First-principles data

According to DFT (r2SCAN), MnNiAs (0001) (P-62m) (top layer Mn3As, then Ni3As2) has a vacuum work function of 4.2 eV. At the r²SCAN+U+rVV10 level, KHg2FeCl8 (P-1) shows an E above hull of 48 meV atom⁻¹, a density of 4.12 g/cm³ and an energy of formation including the spin-orbit interaction of -1.079 eV atom⁻¹. According to PBE+D3, Fe2TiO4 (Imma) (remark: D3 may have made this false; in the model cell's axes, which needn't be the real crystal's) has a C11 of 208 GPa, a C12 of 125 GPa, a C13 of 139 GPa, a C33 of 221 GPa, a C44 of 38.0 GPa and a C66 of 25.3 GPa. According to DFT (r2SCAN), Sr2CuF8 (P-1) has a CBM effective mass of 11.00 mₑ. According to DFT (r2SCAN), Ho3Pt4 (R-3) (remark: metallic, and in good metals electrons carry most of the heat) has a bulk modulus divided by modulus of rigidity of 3.80, a longitudinal sound velocity of 3.39 km s⁻¹, a vt of 1.50 km s⁻¹, a mean sound velocity vm of 1.69 km s⁻¹, a Debye characteristic temperature of 185 K and a κph,min of 0.48 W/mK. According to DFT (r2SCAN), a neutral vacant Rh site (VRh) (next to 2 Mo and 10 Rh) in MoRh7 (Fm-3m) (Mo-rich limit, 32-atom supercell) has a defect formation enthalpy ΔHf of 2.0 eV. At the hybrid DFT (HSE06) level, Gd3ONSe2 (C2/m) shows an electronic part of the relative permittivity (εel) of 5.92, a refr. index of 2.43, a birefringence of 0.081, a sub-gap reflectivity R of 0.174 and an electronic polarizability of 22.2 Å³ per formula unit. According to DFT (r2SCAN), Ni5Zn4Ga (P4/mmm) has a G of 61.6 GPa, an elastic modulus (E) of 165 GPa, a Poisson's ratio ν of 0.34, a density of 8.91 g/cm³, an inverse volume compressibility of 171 GPa and a universal anisotropy index (5G_V/GR + KV/KR − 6) of 4.1. According to DFT (r2SCAN), FeIr5 (P4/mmm) has a d(log moment)/d(log volume) of 1.23 and an inverse volume compressibility of 323 GPa. At the DFT (r2SCAN) level, Ca2Rh6B (Fm-3m) shows a wavelength of the reflectance dip of 520 nm and a reflectance at the dip of 62 %. At the DFT (r2SCAN) level, Mg3Zr (Pm-3m) shows a maximum sphere-projected spin moment of 0.91 μ_B. According to DFT (r2SCAN), Y3Zn4Ga2 (C2/m) has a DOS at EF of 0.57 per eV per atom. At the hybrid DFT (HSE06) level, Cs2Fe2HfO3(PO4)2 (P321) shows a maximum on-site magnetic moment of 3.65 μ_B, a magnetisation μ0M of 0.00 T and an E(lowest non-FM order) − E(FM) of -333 meV per magnetic atom. At the DFT (LDA) level, ZnCN2 (R-3m) shows a heat of formation of -0.2 eV atom⁻¹. At the r²SCAN+SOC level, hole transport in La3SbS6 (Cmc21) shows a thermopower S with 1e+18 carriers/cm³ at 300 K of 684 μV/K, a thermopower S with 1e+19 carriers/cm³ at 300 K of 485 μV/K, a thermopower S with 1e+20 carriers/cm³ at 300 K of 287 μV/K and a thermopower S with 1e+21 carriers/cm³ at 300 K of 87 μV/K. At the r²SCAN+rVV10 level, BaSr2AlO (P4/mmm) shows an absolute value of eQV_zz/h at the strontium nucleus of 74.0 MHz, a highest Sr NQR frequency of 12.3 MHz, an EFG Vzz (Al) of 1.31 ×10²¹ V/m², an EFG asymmetry parameter η at the Al site of 0.93, an absolute value of eQV_zz/h at the aluminum nucleus of 4.65 MHz and a highest Al NQR frequency of 1.24 MHz.